DFT results

Within r²SCAN, Al5MnY (P4/mmm, #123) is found to have a permittivity at 633 nm (ε1) of -1.9 and a permittivity at 633 nm (ε2) of 22.

In$_3$Ba$_2$Ge (Cm) was studied in r²SCAN, where its permittivity at 633 nm (ε1) equals 6.4 and its permittivity at 633 nm (ε2) equals 20.

Within r²SCAN, Au$_5$Mg (P$\bar{6}$2m) is found to have a permittivity at 633 nm (ε1) of -17 and a permittivity at 633 nm (ε2) of 7.0.

Zr2IrPt (Amm2) was studied in r²SCAN, where its permittivity at 633 nm (ε1) equals 4.5 and its permittivity at 633 nm (ε2) equals 19.

Within r²SCAN, Ag$_2$RhMg$_3$ (P$\bar{3}$m1) is found to have a permittivity at 633 nm (ε1) of -10 and a permittivity at 633 nm (ε2) of 9.6.

Pd$_2$NiSb$_2$ (Ibam) was studied in r²SCAN, where its permittivity at 633 nm (ε1) equals -6.2 and its permittivity at 633 nm (ε2) equals 24.

Within r²SCAN, Zn$_2$Ni$_3$Sb (P$\bar{3}$m1) is found to have a permittivity at 633 nm (ε1) of 1.1 and a permittivity at 633 nm (ε2) of 15.

Within r²SCAN, CaCuAu4 (C2/m) is found to have a permittivity at 633 nm (ε1) of -8.6 and a permittivity at 633 nm (ε2) of 13.

Within r²SCAN, AgCu2TeS (P21/m) is found to have a permittivity at 633 nm (ε1) of 4.2 and a permittivity at 633 nm (ε2) of 1.3.

Within r²SCAN, Hf$_3$SiN (Cmcm) is found to have a permittivity at 633 nm (ε1) of 1.7 and a permittivity at 633 nm (ε2) of 17.

Within r²SCAN, Ga$_2$WHf$_2$ (P4/mbm) is found to have a permittivity at 633 nm (ε1) of 6.0 and a permittivity at 633 nm (ε2) of 11.

Within r²SCAN, SrPd2Au10 (Fmmm) is found to have a permittivity at 633 nm (ε1) of -6.2 and a permittivity at 633 nm (ε2) of 14.

Within r²SCAN, Ag$_5$TeS$_6$ (C2/m) is found to have a permittivity at 633 nm (ε1) of 6.1 and a permittivity at 633 nm (ε2) of 11.

Mg$_4$YLa$_3$ (P4/mmm) was studied in r²SCAN, where its permittivity at 633 nm (ε1) equals -9.1 and its permittivity at 633 nm (ε2) equals 18.

Within r²SCAN, ZnPtHf (P$\bar{6}$2m) is found to have a permittivity at 633 nm (ε1) of 9.9 and a permittivity at 633 nm (ε2) of 18.

Au$_4$CuMg (C2/m) was studied in r²SCAN, where its permittivity at 633 nm (ε1) equals -14 and its permittivity at 633 nm (ε2) equals 8.1.

Within r²SCAN, RhZr$_4$Hf (C2/m) is found to have a permittivity at 633 nm (ε1) of -4.4 and a permittivity at 633 nm (ε2) of 24.

Within r²SCAN, Pt$_3$PdLa$_2$P$_4$ (P$\bar{4}$m2) is found to have a permittivity at 633 nm (ε1) of 3.1 and a permittivity at 633 nm (ε2) of 15.

Ru$_5$MnV$_2$ (I4/mmm) was studied in r²SCAN, where its permittivity at 633 nm (ε1) equals -8.9 and its permittivity at 633 nm (ε2) equals 40.

Pt$_3$PdY$_4$ (Pmm2) was studied in r²SCAN, where its permittivity at 633 nm (ε1) equals 0.25 and its permittivity at 633 nm (ε2) equals 12.

Within r²SCAN, Ga$_3$PdBa$_2$Ge$_4$ (P$\bar{4}$m2) is found to have a permittivity at 633 nm (ε1) of -4.0 and a permittivity at 633 nm (ε2) of 19.

Within r²SCAN, Hf3TaN (Pmn21) is found to have a permittivity at 633 nm (ε1) of 5.4 and a permittivity at 633 nm (ε2) of 21.

GaIn$_3$Au$_4$Ba$_2$ (P$\bar{4}$m2) was studied in r²SCAN, where its permittivity at 633 nm (ε1) equals -14 and its permittivity at 633 nm (ε2) equals 17.

Pd$_3$Ge (Cmcm) was studied in r²SCAN, where its permittivity at 633 nm (ε1) equals -6.4 and its permittivity at 633 nm (ε2) equals 16.